Calculated properties

At the r²SCAN level, tetragonal LaCu₂GeSi (space group I4mm) shows a mean Bader charge (La) of 1.52 e, a mean Bader charge (Cu) of -0.23 e, a mean Bader charge (Ge) of -0.67 e and a mean Bader charge (Si) of -0.39 e.
According to the study of doping limits (r2SCAN+rVV10, against HSE06's band edges), monoclinic Cd₂ZnTe₃ (space group Cc) has a n-type doping limit below the conduction-band bottom of -0.04 eV, a p-type doping limit above the valence-band top of -0.38 eV and a lower doping limit of -0.38 eV.
According to r2SCAN with HSE06 band edges, Cd-site In in monoclinic Cu₂CdSiSe₃S (space group Cm) has a transition level above valence band (+1/0) of 1.46 eV, a transition level below conduction band (+1/0) of 0.21 eV, a transition level above valence band (0/-1) of 1.55 eV and a transition level below conduction band (0/-1) of 0.13 eV.
At the r²SCAN level, LaY2Rh3 (space group P-3m1) shows a states at the Fermi level of 0.53 per eV per atom.
According to r²SCAN, cubic Ba₂BiZnO₆ (space group Fm3̄m) has a reflectance (450 nm) of 12 %, a reflectance (550 nm) of 9 %, a reflectance (633 nm) of 8 % and a reflectance (650 nm) of 8 %.
At the HSE level, substitutional Ge in orthorhombic black phosphorus shows a transition level above valence band (0/-1) of 0.02 eV.
According to r²SCAN, MgZrPd2Bi2 (space group I-42d) has a states at Fermi level with spin-orbit coupling of 0.012 per eV per atom.
At the r²SCAN level, La5B4N9 (space group Pbcm) shows a rms displacement at 298 K (La, a) of 0.071 Å, a rms displacement at 298 K (La, b) of 0.072 Å, a rms displacement at 298 K (La, c) of 0.071 Å, a rms displacement at 298 K (B, a) of 0.068 Å, a rms displacement at 298 K (B, b) of 0.071 Å and a rms displacement at 298 K (B, c) of 0.068 Å.